Simulation summary

At the MS2 level, ordered ZrIn₀.₅Ga₀.₅ in P4/mmm, #123 shows a unit cell volume (4 atoms) of 79.71 Å³.

At the PET-MAD-S 1.6 (machine-learned potential) level, Cd3ZnSe4 in P-43m shows a unit cell volume of 217.3 Å³ and a number of atoms in the cell of 8.

At the PET-MAD-S 1.6 (machine-learned potential) level, the calcium oxide CaO₂ in C2/c, #15 shows a unit-cell volume of 148.1 Å³ and a number of atoms in the cell of 12.

According to r2SCAN+rVV10, the lanthanum carbide La₃C₂ in P3̄m1, #164 has a cell volume of 126.9 Å³ and a number of formula units Z of 1.

According to r2SCAN+rVV10, Sc2NiCu2 in I4/mmm has a volume of the unit cell of 149.8 Å³ and a number of atoms in the cell of 10.

At the r2SCAN+D4 level, rutile GeO₂ shows a conventional cell volume (6 atoms) of 55.44 Å³.

At the r2SCAN+D3(BJ) level, SnSeS in P2/m shows a cell volume V of 148.2 Å³ and a number of formula units Z of 2.

According to rVV10, C₂₀H₁₈ in C2, #5 has a conventional cell volume of 661.1 Å³, a number of atoms in the cell of 76 and a volume per atom of 8.699 Å³.

According to optB88-vdW, LiHg2TlSe2S2 in C2 has a volume of the conventional unit cell (16 atoms) of 441.4 Å³.

At the DFT-r2SCAN level, CrRh₄ intermetallic in I4/m, #87 shows a volume of the unit cell of 137.0 Å³ and a number of atoms in the cell of 10.

At the DFT-r2SCAN level, the yttrium iron ruthenium germanide YFeRuGe₂ in I4̄m2, #119 shows a unit cell volume (10 atoms) of 170.5 Å³ and a volume per atom of 17.05 Å³.

According to DFT-r2SCAN, the lanthanum scandium oxide La₅Sc₃O₁₂ in P1̄, #2 has a unit cell volume (Z = 1) of 287.6 Å³.